TeSO4 [Cc, monoclinic], substitutional antimony impurity at the tellurium site (Sb_Te); the study of a defect (r²SCAN, along one configuration coordinate); full width at half maximum of the defect emission at 300 K 0.66 eV; Huang–Rhys parameter S of the defect center 15.3
PbBa2B6O12 [R-3c, rhombohedral]; r2SCAN; elastic shear modulus 17.2 GPa; Young's modulus E 46.4 GPa; Poisson ratio 0.35; calculated density 4.36 g/cm^3; incompressibility K 41.6 GPa; universal anisotropic index 5.4